{"compound": "Cu₂CdSiS₄", "space_group": "#121", "method": "DFT-r2SCAN", "strongest Raman line [cm-1]": 281, "strongest Raman line percent of area": 37, "strongest Raman line efficiency [×10⁻⁹ per cm per sr]": 2100, "total Raman efficiency [×10⁻⁹ per cm per sr]": 5600, "mean electronic permittivity": 6.81}
{"compound": "calcium ethanedioate", "space_group": "#53", "method": "DFT-r2SCAN", "strongest Raman line [cm-1]": 1467, "strongest Raman line percent of area": 15, "strongest Raman line efficiency [×10⁻⁹ per cm per sr]": 27, "total Raman efficiency [×10⁻⁹ per cm per sr]": 180, "mean electronic permittivity": 2.22}
{"compound": "WZ indium monophosphide", "method": "r2SCAN+rVV10 and r2SCAN", "strongest Raman line [cm-1]": 302, "strongest Raman line percent of area": 62, "strongest Raman line efficiency [×10⁻⁹ per cm per sr]": 300, "total Raman efficiency [×10⁻⁹ per cm per sr]": 480, "mean electronic permittivity": 9.27, "expt.": "InP (F-43m): electronic permittivity 9.6 (table mostly at 300 K)"}
{"compound": "perovskite lanthanum lutetium oxide", "method": "DFT-r2SCAN", "strongest Raman line [cm-1]": 370, "strongest Raman line percent of area": 15, "strongest Raman line efficiency [×10⁻⁹ per cm per sr]": 69, "total Raman efficiency [×10⁻⁹ per cm per sr]": 460, "mean electronic permittivity": 4.36}